Compound; Theory; Remark; Interfacial cleavage energy [J/m^2]; Work of adhesion Wad (at most 2γ_metal) [J/m^2]; Equilibrium wetting angle θeq [degrees]
La(111)/MoO2(100); r2SCAN+rVV10; this method failed its lab check; 2.68; 1.70; 0